DFT results

Q: What does r2SCAN+rVV10 give for ScSb2 (P4/nmm)?
A: The mass density is 6.13 g/cc, the formation energy with respect to competing phases is 137 meV/atom, the cohesive energy is 3.88 eV per atom and the Fermi-level density of states is 0.24 per eV per atom.

Q: What does r2SCAN+rVV10 give for HfO2/ZrO2-doped TiO2 glass (16 mol% HfO2 and 6 mol% ZrO2) (remark: a learned potential made the glass)?
A: The ρ is 4.983 g/cc, the elastic modulus is 137.074 GPa, the average number of nearest neighbors per cation is 5.885, the mean bond distance is 1.985 angstrom and the formation energy is -3.392 eV per atom.

Q: What does r2SCAN+rVV10 give for glassy Bi2O3-SiO2-Nb2O5 (27.6 mol% SiO2 and 12.9 mol% Nb2O5, balance Bi2O3) (remark: a learned potential made the glass)?
A: The ρ is 7.14 g/cc.

Task: estimate the r2SCAN result for PtTe2 (P2_1/c).
Answer: mass density 8.43 g/cc and cohesive energy 3.72 eV per atom
In the lab, PtTe2 (moncheite, P-3m1) shows a density of 10.16 g/cm³.

Task: estimate the a learned potential result for glassy Si0.54Sr0.29Ta0.17O0.99N0.53.
Answer: ρ 4.286 g/cc, number of atoms per unit volume 68.898 atoms/nm³ and coordination number averaged over all cations 5.057

Task: estimate the r2SCAN result for melt-quenched amorphous Fe68Ta16P9Cu7 (remark: a learned potential made the glass).
Answer: ρ 9.628 g/cc, average coordination number Z 12.51, mean bond distance 2.636 angstrom and formation energy 0.020 eV per atom

Task: estimate the r2SCAN+rVV10 result for glassy TiO2-Ta2O5-BaO (18.3 mol% Ta2O5 and 10.7 mol% BaO, balance TiO2) (remark: a learned potential made the glass).
Answer: ρ 5.506 g/cc, elastic modulus 99.429 GPa, average number of nearest neighbors per cation 5.990, mean bond distance 2.077 angstrom and formation energy -3.237 eV per atom

Q: What does PBEsol give for Ti5Co4Pt (P4/mmm)?
A: The mass density is 8.443 g/cc, the mean nearest-neighbour (NN) spacing is 2.555 angstrom, the a is 2.882 angstrom and the Pt-site bond length averaged over the 12 nearest neighbours is 2.806 angstrom.